* rhombohedral BiTlTe2 (R-3m): DFT-HSE06 (remark: without spin-orbit coupling) calculated band gap 0.76 eV
* monoclinic PaTl2Br4F2 (C2/m): r²SCAN+rVV10 energy separation to the next valence band of the same spin 2.51 eV, absolute energy difference between the majority- and minority-spin VBMs 2.54 eV
* triclinic C18H15NO2 (P-1): r²SCAN+rVV10 atomic volume 9.0 A^3/atom
* orthorhombic AuAgSr4N (Cmcm): DFT-r2SCAN total DOS at the Fermi energy calculated with SOC 0.46 per eV per atom
* tetragonal perovskite SnTiO3 (P4mm): DFT-r2SCAN energy above the convex hull 94 meV atom⁻¹, atomization energy per atom 5.76 eV/atom, ρ_calc 5.37 g cm⁻³, spin-orbit-corrected formation energy per atom -2.456 eV/atom
* tetragonal Hg4ZnS4Te (I-4): DFT-r2SCAN atomic volume 26.1 A^3/atom
* monoclinic Sn2Pd2Ba (C2/m): DFT-r2SCAN EFG Vzz (Ba) -8.19 ×10²¹ V/m², asymmetry parameter η of the Ba EFG tensor 0.39, absolute value of eQV_zz/h at the barium nucleus 46.7 MHz, highest ν_NQR(Ba) 23.9 MHz, EFG Vzz (Pd) 6.04 ×10²¹ V/m², asymmetry parameter η of the Pd EFG tensor 0.55
* orthorhombic AuCaSr2 (Cmcm): DFT-r2SCAN lightness in the CIE L*a*b* color space 86, CIELAB red-green coordinate a* -1, b* 7, C* value in CIELAB color space 7